Simulation summary

With r²SCAN, we obtain for FrK2YbP2O8 in P-3m1, #164 a field gradient Vzz (Fr) of -0.52 ×10²¹ V/m², a field gradient's asymmetry (Fr) of 0.00, a field gradient Vzz (K) of 0.139 ×10²¹ V/m², a field gradient's asymmetry (K) of 0.00, a quadrupole coupling size (K) of 0.203 MHz and a highest NQR line (K) of 0.101 MHz.
Calculations on Cu3NbTe2Se2 in Cmm2 with HSE yield a calculated band gap of 1.60 eV.
Calculations on Ba substituting for Rb in RbCuC2 in P42/mmc (1 in 8) with r²SCAN yield a lattice constant a of 4.881 Å, a lattice constant c of 8.178 Å, a mean distance from the doped site to its 8 nearest neighbours of 3.069 Å and a change in volume per atom of -2.308 %.
Calculations on silicon(100) contacted by TaMoN with r²SCAN yield an interface energy of 0.74 J/m².
Calculations on GaNa4Cl5 in C2/m, #12 (+2% biaxial strain in the (001) plane, other dimensions held) with GGA-PBEsol yield a hole mass (harmonic mean over directions) of 2.213 m_e, an energy relative to the unstrained cell of 2.577 meV/atom and a mean in-plane stress, positive in tension of 1.117 GPa.
With r²SCAN, we obtain for SnAuCe in P6_3/mmc, #194 an electrons per atom (filled shells, Ce 5d) of 2.0, a band centre from the Fermi level (filled shells, Ce 5d) of -2.67 eV, an electrons per atom (filled shells, Ce 4f) of 1.2, a band centre from the Fermi level (filled shells, Ce 4f) of -0.53 eV, an electrons per atom (filled shells, Au 5d) of 9.6 and a band centre from the Fermi level (filled shells, Au 5d) of -5.10 eV.
With r²SCAN, we obtain for GaAuZr4 in P4/mcc, #124 a plasma frequency of 2.94 eV, a rms Fermi velocity of 2.49 ×10⁵ m/s, a resistivity times mean free path of 15.9 ×10⁻¹⁶ Ω m², a lowest plasma frequency of 2.34 eV, a highest plasma frequency of 3.86 eV and a resistivity times mean free path along best axis of 9.97 ×10⁻¹⁶ Ω m².
Calculations on Rh3Ni3S8 in R-3m, #166 with r²SCAN yield a density of 5.50 g/cm³.
With r2SCAN+U, we obtain for FeBa3O4 in R-3c, #167 a distance to the next valence band of its spin of 0.00 eV.
Calculations on SbOSe in C2, #5 (at 600 K) with r2SCAN+rVV10 yield a lattice thermal conductivity of 1.0 W/(m K), an isotopically pure lattice thermal conductivity of 1.0 W/(m K), a lattice thermal conductivity in 100 nm grains of 0.91 W/(m K), a lattice thermal diffusivity of 0.54 mm²/s, an isochoric heat capacity of 1.89 MJ/(m³ K) and a heat capacity weighted anharmonic linewidth percent of frequency of 5.8.
Calculations on GaNiNd3Se7 in P6_3, #173 with r²SCAN yield an electrons per atom (filled shells, Nd 5d) of 1.8, an electrons per atom (filled shells, Ni 3d) of 8.5, a band centre from the valence band top (filled shells, Ni 3d) of -2.24 eV, an electrons per atom (filled shells, Ga 4s) of 1.0, a band centre from the valence band top (filled shells, Ga 4s) of -7.33 eV and an electrons per atom (filled shells, Ga 4p) of 1.7.
With r2SCAN with spin–orbit coupling, we obtain for holes in ZnSn2O5 in Cmcm a Seebeck coefficient at 600 K (doping 1e+18 per cm³) of 762 μV/K, a Seebeck coefficient at 600 K (doping 1e+19 per cm³) of 563 μV/K, a Seebeck coefficient at 600 K (doping 1e+20 per cm³) of 365 μV/K and a Seebeck coefficient at 600 K (doping 1e+21 per cm³) of 167 μV/K.
Calculations on Hg2Ni2Mg3 in Cmmm, #65 with Meep, on r2SCAN+rVV10 yield a wire-grid extinction ratio at 365 nm of 25.4 dB and a wire-grid transmittance at 365 nm of 71 %.
Calculations on Zn5Cu4Ta in P4/mmm, #123 with r²SCAN yield a shear modulus of 61.0 GPa, a Young's modulus of 160 GPa, a Poisson ratio of 0.31, a density of 9.67 g/cm³, a hydrostatic bulk modulus of 143 GPa and a universal anisotropy index of 2.1.
With r2SCAN+U, we obtain for MnZnMg2O4 in I-42m, #121 a highest phonon frequency of 644 cm-1, a highest longitudinal phonon frequency at gamma of 635 cm-1, a mean phonon frequency of 357 cm-1, a Debye temperature of the mean phonon frequency of 685 K, a widest phonon gap of 25 cm-1 and a zero point energy of 66.4 meV/atom.
Calculations on Tl2Te (thallous telluride) in P-3m1, #164 with GGA-PBEsol yield a lowest optical phonon at the zone centre (negative if imaginary) of 58.88 cm⁻¹.
Calculations on InLaOSe2 in P4/nmm, #129 with HSE06 with spin–orbit coupling yield a undoped conductivity over relaxation time (900 K) of 0.00027 ×10¹⁸ per Ω m s.
Calculations on Au3SbSe4 in P-43m, #215 with GGA-PBEsol yield a lowest optical phonon at the zone centre (negative if imaginary) of -43.13 cm⁻¹.
With r²SCAN, we obtain for ordered In0.5GaAl0.5O3 in C2/c, #15 (at 600 K) a frequency below which heat is carried (50%) of 70 cm-1 and a frequency below which heat is carried (90%) of 174 cm-1.
With r²SCAN, we obtain for GaAg6Mg3 in P2_1/m, #11 a states at the Fermi level of 0.26 per eV per atom.
Calculations on Nb5Si2 in P21/m with r²SCAN yield a formation energy of -0.56 eV/atom.
With GGA-PBEsol, we obtain for Fe2RuGa3 in P4/mmm (remark: without LO-TO splitting) a highest zone-center phonon of 254 cm-1.
Calculations on Tl2AlF5 in Cmcm with r2SCAN shifted to the HSE06 gap yield a refractive index at 589 nm (along a) of 1.68, a refractive index at 589 nm (along b) of 1.68 and a refractive index at 589 nm (along c) of 1.73.
With r²SCAN, we obtain for the (0001) surface of CaCu5-type YCu5 in P6/mmm (ending in 3 Cu over YCu2) a work function of 4.53 eV.
With r²SCAN, we obtain for a neutral missing Zn atom (V_Zn) in GaZnMg3 in C2/m, #12 (Zn-rich) a formation energy of 0.50 eV.
Calculations on MnCN2 (manganese(II) carbodiimide) in P6_3/mmc, #194 with r2SCAN+SOC (remark: not the ground state) yield a largest spin moment on one atom of 4.504 μB and a largest orbital moment on one atom, in size of 0.001 μB.
With GGA-PBEsol, we obtain for Sn2As2Te5 in Cm, #8 a formation energy of -0.08 eV/atom.
Calculations on Ca3BN3 in P6_3/m, #176 with r2SCAN shifted to the HSE06 gap yield a refractive index at 589 nm (across c) of 2.60 and a refractive index at 589 nm (along c) of 2.10.
Calculations on MgMn2Fe2P4O16 in Pm, #6 with r2SCAN+U shifted to the HSE06 gap yield a refractive index at long wavelengths of 1.81, an electronic permittivity of 3.26, a refractive index at 589 nm of 1.94, a birefringence at long wavelengths of 0.066, a birefringence at 589 nm of 0.167 and an onset of direct absorption at 1 per μm of 2.18 eV.
Calculations on Cs2KPb3PoC2O6F3 in P3m1, #156 with r²SCAN yield a volume of 21.2 Å³/atom.